Calculated properties

Calculations on Ti3S4 (space group Cmmm) with DFT (r2SCAN) yield a magnetisation of 0.002 T and a spin polarisation at Fermi level of 0.0 %.
With DFT (r2SCAN), we obtain for intermetallic PdCu4Zn (space group C2/m) a states at the Fermi level of 0.25 per eV per atom.
Calculations on intermetallic Ni4PtAl5 (space group P4/mmm) with DFT-PBEsol yield a formation energy of -0.7 eV/atom.
With r2SCAN+rVV10 shifted to the HSE06 gap, we obtain for strontium bismuth phosphide (Sr6Bi3P) (space group P21/c) a refractive index at 589 nm (along a) of 3.52, a refractive index at 589 nm (along b) of 3.79 and a refractive index at 589 nm (perpendicular to the ab plane) of 3.83.
With r2SCAN with spin–orbit coupling, we obtain for Sb3AsS6 (space group Pmc21) (remark: The undoped crystal's own electrons and holes change the coefficient by 10 μV/K or more up to 10¹⁸ per cm³ at 900 K, and the second set's often at heavier doping and lower temperature too. Those values hang on the gap, and on giving electrons and holes the same relaxation time. r2SCAN usually makes a gap too narrow. HSE06 gives these bands a gap of 1.42 eV) a undoped conductivity over relaxation time (600 K) of 0.00039 ×10¹⁸ per Ω m s and a undoped conductivity over relaxation time (900 K) of 0.018 ×10¹⁸ per Ω m s.
With r2SCAN+rVV10, we obtain for NbIn2Cl4F2 (space group C2/m) a hole mass (at 4° from a) of 1.6 m_e, a hole mass (along b) of 3.0 m_e and a hole mass (at 4° from the normal to the ab plane) of 14 m_e.
With r2SCAN+rVV10, we obtain for C16H15BrN2S2 (space group P-1) an electrons per atom (filled shells, S 3p) of 3.8, a band centre from the valence band top (filled shells, S 3p) of -3.73 eV, an electrons per atom (filled shells, Br 4p) of 4.9 and a band centre from the valence band top (filled shells, Br 4p) of -3.65 eV.
Calculations on intermetallic Hf4NiPt (space group I422) with DFT (r2SCAN) yield an interband ε2 (0.5 eV) of 122, an interband ε2 (0.75 eV) of 87, an interband ε2 (1 eV) of 57, an interband ε2 (1.25 eV) of 39, an interband ε2 (1.5 eV) of 29 and an interband ε2 (2 eV) of 19.
Calculations on PdNi4Cu4In3 (space group P3m1) (at 9 GPa) with DFT (r2SCAN) yield a lattice constant a of 4.155 Å, a lattice constant c of 10.32 Å, a density of 10.12 g/cm³, a mean distance to the nearest neighbour of 2.494 Å, a shortest distance from In to its first shell of neighbours of 2.444 Å and a longest distance from In to its first shell of neighbours of 3.046 Å.
With DFT (r2SCAN), we obtain for Sr2Zn3InGa4 (space group P-4m2) a field gradient Vzz (Sr) of 2.59 ×10²¹ V/m², a field gradient's asymmetry (Sr) of 0.33, a quadrupole coupling size (Sr) of 19.1 MHz, a highest NQR line (Sr) of 3.15 MHz, a field gradient Vzz (In) of -6.94 ×10²¹ V/m² and a field gradient's asymmetry (In) of 0.00.
Calculations on Co2Pt (space group Cmcm) with r2SCAN with spin–orbit coupling yield a magnetic anisotropy constant of 7.54 MJ/m³, a magnetic anisotropy energy of 0.88 meV per magnetic atom, a magnetic anisotropy field of 14 T, a magnetic hardness parameter of 2.35, a bound on the energy product of 340 kJ/m³ and a spin magnetisation of 1.31 T.
Calculations on LaTe2 (space group Pma2) with r2SCAN+rVV10 yield a computed band gap with spin-orbit coupling of 0.00 eV.
With DFT (r2SCAN), we obtain for Ta2ZnAl5 (space group P4/mmm) a volume of 16 Å³/atom.
With DFT (r2SCAN), we obtain for lanthanum yttrium gallium silicide (LaYGaSi) (space group Amm2) a log moment slope with log volume of 2.63 and a hydrostatic bulk modulus of 68.7 GPa.
Calculations on V4O5F7 (space group P1) with r2SCAN+U yield an electron mass (along [110]) of 2.2 m_e and an electron mass (at 2° from [1−10]) of 3.6 m_e.
Calculations on neodymium phosphide (NdP5) (space group P21/m) (T/K = 300) with DFT (r2SCAN) yield a frequency below which heat is carried in 100 nm grains (50%) of 72 cm-1 and a frequency below which heat is carried in 100 nm grains (90%) of 163 cm-1.
Calculations on K2TiCl4F (space group P4/mmm) with r2SCAN+U+rVV10 yield a Neel temperature of 2.5 K, a mean field temperature of 3.6 K, a Curie Weiss temperature of -3.6 K, a magnon bandwidth of 1.8 meV, a fastest magnon speed of 1.3 km/s and a slowest magnon speed of 0.50 km/s.
Calculations on electron transport in Ba3As2P (space group P-62m) with HSE06 with spin–orbit coupling yield a Seebeck coefficient at 600 K (doping 1e+18 per cm³) of -489 μV/K, a Seebeck coefficient at 600 K (doping 1e+19 per cm³) of -294 μV/K, a Seebeck coefficient at 600 K (doping 1e+20 per cm³) of -130 μV/K and a Seebeck coefficient at 600 K (doping 1e+21 per cm³) of -46 μV/K.
With r2SCAN+rVV10, we obtain for LiCs2PS4 (space group P-1) a formation energy of -1.2 eV/atom.
With r2SCAN+rVV10 with HSE06 band edges, we obtain for Nb_Zr in zirconium sulfide (ZrS2) (space group P63mc) an emission width at 300 K (hole capture at charge 0) of 0.32 eV.
With r2SCAN+rVV10, we obtain for barium yttrium scandium sulfide (Ba2YScS5) (space group Cmc21) (T/K = 300) a median speed (heat carriers along the worst direction) of 1.8 km/s and a median lifetime (heat carriers along the worst direction) of 15 ps.
With r2SCAN+U shifted to the HSE06 gap, we obtain for calcium lanthanum vanadium oxide (CaLaV2O6) (space group Pm) a refractive index at long wavelengths of 2.63, an electronic permittivity of 6.89, a birefringence at long wavelengths of 0.663, a birefringence at 589 nm of 1.031 and an onset of direct absorption at 1 per μm of 1.77 eV.
With DFT (r2SCAN), we obtain for Y3Mg3IrZn2 (space group P-62m) a colour CIELAB (L*) of 80, a colour CIELAB (a*) of -3, a colour CIELAB (b*) of 13 and a colour CIELAB (C*) of 13.
Calculations on a nearest-neighbor Be_B–Al_B pair in hexagonal BN with hybrid DFT (HSE06) (remark: shallow levels aren't counted) yield a highest stable charge of 1 e and a lowest stable charge of -1 e.
With r2SCAN with spin–orbit coupling, we obtain for barium gallium zirconium chloride (BaGa2ZrCl8) (space group P2/m) a valence spin splitting of 0.00 meV, a valence spin splitting coefficient α of 0.00 eV Å, a conduction spin splitting of 0.00 meV and a conduction spin splitting coefficient α of 0.00 eV Å.
With DFT-PBEsol, we obtain for NiAs-type VP a bulk modulus of 187 GPa.
Calculations on iron indium tin oxide (Fe2InSnO6) (space group P1) (T/K = 300) with r2SCAN+U yield a lattice thermal conductivity within one 100 nm grain (a) of 4.8 W/(m K), a lattice thermal conductivity within one 100 nm grain (b) of 5.0 W/(m K) and a lattice thermal conductivity within one 100 nm grain (c) of 4.8 W/(m K).
Calculations on calcium copper zinc phosphide (Ca2CuZn2P3) (space group P63/mmc) with DFT (r2SCAN) yield a highest mode slope of 5.0 cm-1/GPa, a highest mode Gruneisen parameter of 1.17, a least Gruneisen parameter of modes from 50 cm-1 of 0.56 and a bulk modulus of 76 GPa.
Calculations on Sc2SeTe2 (space group R-3m) with DFT (LDA) yield a lowest optical phonon at the zone centre (negative if imaginary) of 60.04 cm⁻¹.
With r2SCAN with HSE06 band edges, we obtain for V_Mg in Mg2SeS (space group R-3m) a unpaired electrons (charge -1) of 1 and a unpaired electrons (charge -2) of 0.00.
Calculations on magnesium scandium niobium nitride (MgSc2NbN4) (space group P2/m) with DFT (r2SCAN) yield a bulk modulus of 226 GPa.
Calculations on tin magnesium fluoride (SnMg2F6) (space group P-62m) (-0.5% uniaxial strain parallel to [0001]) with DFT-PBEsol yield an energy relative to the unstrained cell of 0.169 meV/atom and a uniaxial stress, positive in tension of -0.412 GPa.